First-principles data

orthorhombic Ta3W (space group Immm, #71), (101)-oriented surface, top layer Ta, then Ta and Ta and, on the other side, top layer W, then Ta; r2SCAN meta-GGA; averaged surface energy E_surf 3.19 J/m²; mean tensile surface stress averaged over in-plane directions 2.8 N/m
monoclinic Ag2CO3 (silver carbonate) (space group P21/m, #11), (100)-oriented surface, top layer 2 O, then 2 Ag; r2SCAN meta-GGA; Δz of surface O (positive away from the slab center) 0.03 Å
orthorhombic Al2GeO5 (space group Pnnm, #58); r2SCAN meta-GGA; average partial charge on aluminum by Bader partitioning 2.59 e; average partial charge on germanium by Bader partitioning 2.52 e; average partial charge on oxygen by Bader partitioning -1.54 e
Ba2Au3Zn4Sn (space group P-4m2), neutral C interstitial, 30-atom cell; HSE06 hybrid DFT; DOS within ~0.4 eV of E_F 0.353 states/eV per atom